Calculations on TeSe4 (Cc) with r2SCAN+rVV10 yield a unit-cell volume of 646.4 Å³ and a number of atoms in the cell of 20. Calculations on SnHg2GeAs4 (I-4) with r2SCAN+rVV10 yield a cell volume of 424.6 Å³, a number of formula units Z of 2 and a volume per atom of 26.54 Å³. Calculations on Cu3Sc2Ca (P4/mmm) with HSE12s yield a unit cell volume (Z = 1) of 116.3 Å³ and a volume per atom of 19.39 Å³. Calculations on Ti3Mg4O10 (P-1) with r2SCAN yield a volume of the conventional unit cell of 519.7 Å³ and a number of atoms in the cell of 51. Calculations on RaNa4P2 (R-3m) with HSE06 yield a unit cell volume (hexagonal axes) of 549.4 Å³, a number of formula units Z of 3 and a volume per atom of 26.16 Å³. With r2SCAN, we obtain for Mg3CaSb2N6 (P1) a unit cell volume (Z = 1) of 172.0 Å³. With HSE06, we obtain for Tm2CaO4 (Pnma) a cell volume V of 371.6 Å³ and a number of formula units Z of 4. Calculations on Ba3Ga2Al3 (P63/mmc) with r2SCAN+rVV10 yield a cell volume V (16 atoms) of 443.5 Å³. With r2SCAN, we obtain for Pt4Sr2P3 (I-4m2) a unit cell volume (18 atoms) of 339.3 Å³. Calculations on AlWSe3S (Amm2) with r2SCAN yield a unit cell volume (12 atoms) of 261.6 Å³ and a volume per atom of 21.80 Å³. With r2SCAN, we obtain for Be2Hg4TeSe5 (Cm) a unit cell volume (24 atoms) of 613.1 Å³ and a volume per atom of 25.54 Å³. With r2SCAN+U, we obtain for LiMnVF7 (Cc) a unit cell volume of 562.4 Å³ and a number of atoms in the cell of 40.